We ran PBE on Mg3Tm (Pm-3m) (remark: other calculations of this phase find no net moment) and found that its magnetic moment is 1.25 μB/formula unit.
We ran r2SCAN on cubic HfVPd6 (Fm-3m, #225) and found that its magnetic moment is 1.74 μB/formula unit.
When trigonal CoPdNi4 (P3m1, #156) is calculated with PBEsol (remark: another spin order may be lower), the magnetic moment is 4.53 μB/formula unit.
When cubic Sc4PbBi3 (Pm-3m, #221) is calculated with r²SCAN+rVV10, the magnetic moment is 0.00 μB/formula unit.
We ran HSE06 on tetragonal Ba24TiSn7O40 (I-4m2, #119) and found that its magnetic moment is 0.00 μB/formula unit.
When MoCrCo2B6 (Amm2) is calculated with PBE, the magnetic moment is 0.00 μB/formula unit.
When monoclinic Ag4In4(TeO4)(SO4)7 (Cm, #8) is calculated with HSE06, the magnetic moment is 0.00 μB/formula unit.
We ran HSE06 on tetragonal LaVMnP2 (I-4m2, #119) (remark: doubtful; another spin order may be lower) and found that its magnetic moment is 1.51 μB/formula unit.